{"compound": "Ca3Ru4Ge4", "space_group": "I-43m", "method": "DFT (r2SCAN)", "remark": "metallic, and in good metals electrons carry most of the heat", "B/G": 2.52, "v_l [km s⁻¹]": 5.35, "shear-wave speed c_s [km s⁻¹]": 2.72, "average speed of sound [km s⁻¹]": 3.05, "θ_Debye [K]": 337, "lower limit of lattice thermal conductivity [W/m·K]": 0.83}
{"compound": "bixbyite In2O3", "space_group": "Ia-3", "system": "F on O's site next to a vacancy of In", "method": "hybrid DFT (HSE06)", "E_b for F_O^{•} + V_In′′′ -> (F_O–V_In)′′ (positive means attraction) [eV]": 1.68}
{"compound": "Ag7Ni2", "space_group": "No. 139", "method": "PET-OMat-S (machine-learned potential)", "cell volume per atom [Å^3/atom]": 16.1}
{"compound": "RbNa4CuO2Se", "space_group": "P4/mmm", "system": "on the lattice of KNa4CuO2Se", "method": "hybrid DFT (HSE06)", "calculated E_g (direct) [eV]": 2.770}